| crystal | space group | method | remark | result |
|---|---|---|---|---|
| AlGaMnTi | I4/mmm | optB88-vdW | another spin order may be lower | total magnetic moment per formula unit 2.33 μB |
| Cl$_{2}$Tl | P4$_{2}$/mnm | r²SCAN | - | net moment per formula unit 0.00 μB |